First-principles data

With PBEsol, we obtain for the magnesium zinc telluride MgZn2Te3 [P-4m2] a cell volume V of 356.1 Å³ and a number of atoms in the cell of 12.
With PBEsol, we obtain for intermetallic EuZnIn [Imm2] a cell volume V of 285.7 Å³, a number of formula units Z of 4 and a volume per atom of 23.81 Å³.
Calculations on YSi2TaO8 [I-4m2] with MACE-MPA-0 (machine-learned potential) yield a cell volume V of 274.1 Å³ and a number of atoms in the cell of 24.
With r2SCAN+U, we obtain for the lutetium nickel manganese oxide Lu2NiMnO6 [R3] a cell volume V (hexagonal axes) of 329.4 Å³ and a number of formula units Z of 3.
With rev-vdW-DF2, we obtain for H2Ca2O3 [P-3m1] a cell volume V (Z = 1) of 83.77 Å³.
With r2SCAN, we obtain for the strontium yttrium aluminum oxide SrYAl3O7 [Cmm2] a cell volume V of 620.2 Å³, a number of atoms in the cell of 48 and a volume per atom of 12.92 Å³.
Calculations on Na2TiCl4 [Pbam] with PBE yield a cell volume V of 322.6 Å³ and a number of formula units Z of 2.
Calculations on Al4NP3 [Amm2] with PET-OMat-S+D3(BJ) (machine-learned potential) yield a cell volume V of 277.7 Å³, a number of atoms in the cell of 16 and a volume per atom of 17.36 Å³.
Calculations on the lithium calcium bromide Li2CaBr4 [C2/m] with HSE06 yield a cell volume V (Z = 2) of 413.3 Å³ and a volume per atom of 29.52 Å³.
Calculations on the lead zinc telluride Pb15ZnTe16 [R3m] with HSEsol yield a cell volume V (hexagonal axes, Z = 3) of 3189 Å³.
With PBE, we obtain for In3AlSb3As [Pm] a cell volume V of 263.3 Å³, a number of formula units Z of 1 and a volume per atom of 32.92 Å³.
With r2SCAN+rVV10, we obtain for Ti2MoHg [Fm-3m] a cell volume V (16 atoms) of 266.1 Å³ and a volume per atom of 16.63 Å³.